crystal  symmetry  theory  cell volume (Z = 2) [Å³]  volume per atom [Å³]
CdPdO2  Pmna  DFT (PBE)  116.5  14.57